At the r²SCAN level, beta-Li3PO4 in Pmn21 (at 600 K) shows a median MFP of heat-carrying phonons of 21 nm, a median group velocity of heat-carrying phonons of 4.0 km s⁻¹ and a median lifetime of heat-carrying phonons of 5.0 ps.
According to r²SCAN+rVV10, Cs₂Ge₃Br₈ in C2/m, No. 12 has an energy above the convex hull of 81 meV per atom, an atomization energy per atom of 2.97 eV atom⁻¹ and a theoretical density of 3.89 g/cc.
According to r²SCAN, a neutral missing Sn atom (V(Sn)) in SnAg₂GeTe₄ in Fmm2, No. 42 (32-atom host supercell, chemical potentials taken from the elemental phases) (remark: doubtful) has a defect formation enthalpy ΔHf of 0.9 eV.
At the PBEsol with spin–orbit coupling level, Ca4Ir7Sb6 in Im-3m shows a (1/ρ)(dρ/dT) at room temperature of 0.35 % per K, a volume resistivity at 77 K of 21 micro-ohm cm, a 8 nm wire resistivity at room temperature along the best of three axes of 150 micro-ohm cm, a current-weighted carrier mean free path ℓ (300 K) of 4.6 nm, a transport relaxation time τtr (Drude model, 300 K) of 12 fs and an electronic thermal conductivity from the Wiedemann–Franz law at room temperature of 6.4 W/m·K.
According to r²SCAN+U, CeCs₄F₇ in C2/m, No. 12 has a cell volume per atom of 27 Å³/atom.
At the r²SCAN+U level, Co₂MgSrF₈ in P2/m, No. 10 shows a largest sphere-integrated spin magnetic moment of 2.63 Bohr magnetons.
At the r²SCAN+U level, NbV₃P₆O₂₄ in P1, No. 1 shows a ⟨q_Bader⟩(Nb) of 3.03 e, a ⟨q_Bader⟩(V) of 2.42 e, a ⟨q_Bader⟩(P) of 3.92 e and a ⟨q_Bader⟩(O) of -1.41 e.
At the rev-vdW-DF2 level, Bi₂Ca₁₁O₁₁ in C2/m, No. 12 shows a theoretical density of 4.58 g/cc, an E_compound − E_competing phases of 45 meV per atom and a N(EF) of 0.06 per eV per atom.
According to PBEsol, CrNa₃H₆ in C2/m, No. 12 ((001) biaxial strain, ε = -0.5%) has a strong-absorption onset (α = 10 μm⁻¹) of 3.310 eV, a reflectivity at 589 nm of 12.54 %, a 589 nm refractive index of 2.096, an imaginary refractive index (589 nm) of 0.000, a 193 nm refractive index of 1.715 and an imaginary refractive index (193 nm) of 1.395.
According to r²SCAN+rVV10, C₁₁H₁₄AuCl₄NOS in P1̄, No. 2 has a ⟨q_Bader⟩(Cl) of -0.42 e.
According to r²SCAN+rVV10, Zn2SnCl6 in C2/c has a cell volume per atom of 26 Å³/atom.
According to r²SCAN+rVV10, In₃AsSe₃ in Pmn2₁, No. 31 (at 300 kelvin) has a median speed of the phonons responsible for heat conduction along the hardest heat-flow direction of 1.1 km s⁻¹ and a τ_median of heat carriers along the axis of smallest κ of 22 ps.